According to r2SCAN+U, Cu3 Mn1 O16 P4 (No. 6) has an E_above_hull of 70 meV atom⁻¹, a total density of states (TDOS) at EF of 0.07 per eV per atom, a Sommerfeld parameter γ from the bare DOS at EF of 3.8 mJ/(mol K²) and a density ρ of 3.44 g/cm³.
At the r²SCAN level, In2 Pt1 Rh1 (No. 123) shows an E_above_hull of 75 meV atom⁻¹, an E_coh of 4.47 eV atom⁻¹, a total density of states (TDOS) at EF of 0.34 per eV per atom, a Sommerfeld parameter γ from the bare DOS at EF of 3.20 mJ/(mol K²), a density ρ of 12.86 g/cm³ and a spin-orbit-corrected formation energy per atom of -0.476 eV atom⁻¹.
At the r²SCAN level, Sc8CTe3S3 (R-3m) shows an E_above_hull of 84 meV atom⁻¹, an E_coh of 5.16 eV atom⁻¹, a total density of states (TDOS) at EF of 0.47 per eV per atom, a Sommerfeld parameter γ from the bare DOS at EF of 16.5 mJ/(mol K²), a density ρ of 4.33 g/cm³ and a spin-orbit-corrected formation energy per atom of -1.456 eV atom⁻¹.
According to r²SCAN, B1 Ba2 Pt6 Sb1 (No. 166) has an E_above_hull of 50 meV atom⁻¹, an E_coh of 5.39 eV atom⁻¹, a total density of states (TDOS) at EF of 0.43 per eV per atom, a Sommerfeld parameter γ from the bare DOS at EF of 10.0 mJ/(mol K²), a density ρ of 12.8 g/cm³ and a spin-orbit-corrected formation energy per atom of -0.654 eV atom⁻¹.
According to r²SCAN, YFeSn2 (P-1) has an E_above_hull of 227 meV atom⁻¹, an E_coh of 4.08 eV atom⁻¹, a total density of states (TDOS) at EF of 0.27 per eV per atom, a Sommerfeld parameter γ from the bare DOS at EF of 2.56 mJ/(mol K²), a density ρ of 6.78 g/cm³ and a spin-orbit-corrected formation energy per atom of -0.252 eV atom⁻¹.
According to r²SCAN, Ag1 Hf1 Zn1 (No. 129) has an E_above_hull of 76 meV atom⁻¹, an E_coh of 3.67 eV atom⁻¹, a total density of states (TDOS) at EF of 0.44 per eV per atom, a Sommerfeld parameter γ from the bare DOS at EF of 3.15 mJ/(mol K²), a density ρ of 10.97 g/cm³ and a spin-orbit-corrected formation energy per atom of -0.104 eV atom⁻¹.
According to r²SCAN, Hf1 Ni4 Si2 (No. 136) has an E_above_hull of 73 meV atom⁻¹, an E_coh of 5.54 eV atom⁻¹, a total density of states (TDOS) at EF of 0.63 per eV per atom, a Sommerfeld parameter γ from the bare DOS at EF of 10.43 mJ/(mol K²), a density ρ of 9.03 g/cm³ and a spin-orbit-corrected formation energy per atom of -0.640 eV atom⁻¹.
According to r²SCAN, Zr4MoNi (F-43m) has an E_above_hull of 0.0 meV atom⁻¹, an E_coh of 5.70 eV atom⁻¹, a total density of states (TDOS) at EF of 0.80 per eV per atom, a Sommerfeld parameter γ from the bare DOS at EF of 11.28 mJ/(mol K²) and a density ρ of 7.23 g/cm³.